First-principles data

NbVW2Si2C6 in Cm by r2SCAN meta-GGA => cell volume 286.0 Å³, number of formula units Z 2
Cu1 Pd1 Ti4 in Cmmm by r2SCAN meta-GGA => cell volume (Z = 2) 187.8 Å³
Fe1 Pd1 Si2 in P2_1 by DFT (PBE) => cell volume V (8 atoms) 100.2 Å³, volume per atom 12.53 Å³
bismuth scandate in R3c by SevenNet-0 (machine-learned potential) => unit cell volume (hexagonal axes, Z = 6) 422.0 Å³
B1 C1 Co2 Fe2 in Pm by PET-OMat-S (machine-learned potential) => volume of the conventional unit cell (6 atoms) 57.44 Å³
La2BiO2 in I4/mmm by r2SCAN+rVV10 => cell volume 233.1 Å³, number of formula units Z 2
Cs5 F15 Pb3 in P6_3mc by r2SCAN+rVV10 => cell volume 938.9 Å³, number of formula units Z 2, volume per atom 20.41 Å³
cadmium ferrite (CdFe2O4) by DFT (PBE) => cell volume 676.5 Å³, number of formula units Z 8, volume per atom 12.08 Å³
Hg3S2Te in P3m1 by DFT-LDA => unit cell volume 160.4 Å³, number of formula units Z 1
SrScAgSe3 in Cmcm by SevenNet-0 (machine-learned potential) => conventional cell volume 582.7 Å³, number of atoms in the cell 24
Ta4SbAs3 in Pmm2 by r2SCAN+rVV10 => cell volume V 145.0 Å³, number of formula units Z 1
nickel orthotellurate in R3 by r2SCAN+U => volume of the conventional unit cell (hexagonal axes, 30 atoms) 312.9 Å³